Calculated properties

1. Mo3Hf3AsP2 (space group P-62m): DFT-r2SCAN mean Bader basin volume (Hf) 13.2 Å³, mean Bader basin volume (Mo) 17.1 Å³, mean Bader basin volume (As) 16.5 Å³, mean Bader basin volume (P) 18.7 Å³
2. Sn3Ni4Sb (space group C2/c): DFT (LDA) (remark: doubtful: it includes the strain energy of another functional's geometry) energy relative to the Pmm2 order -1.557 meV/atom
3. MoWTeSeS2 (space group P3m1), T/K = 300: r²SCAN+rVV10 (remark: metallic, and in good metals electrons carry most of the heat; the lattice part leaves out scattering by electrons, so may be too high) lattice thermal conductivity (a) 64 W/(m K), lattice thermal conductivity (b) 64 W/(m K), lattice thermal conductivity (c) 0.74 W/(m K)
4. Mn2CaAs2 (space group P-3m1), +3% biaxial strain parallel to (0001), zero out-of-plane strain: TM (remark: not the ground state) density of states within about 0.2 eV of the Fermi level 0.770 states/eV per atom, spin polarisation near the Fermi level -25.03 %, largest spin moment on one atom 2.892 μB
5. NiMgP2O7 (space group C2): DFT-HSE06 calculated band gap 5.7 eV
6. InLi4AsO6 (space group C2), In on the Li site (InLi), 2a (0, 0.67, 0), allowed μi giving the lowest defect ΔHf: r²SCAN with HSE06 band edges (remark: further charges may be stable) formation energy with Fermi level at valence band top (charge +2) -4.50 eV
7. InSc3O (space group Pm-3m), +1.5% [111] uniaxial strain, lateral dimensions fixed: OFR2 density of states within about 0.2 eV of the Fermi level 0.681 states/eV per atom, energy relative to the unstrained cell 2.156 meV/atom, uniaxial stress, positive in tension 2.873 GPa
8. UHgPb2O8 (space group Pmmm): DFT-r2SCAN shear modulus 39 GPa, Young's modulus 106 GPa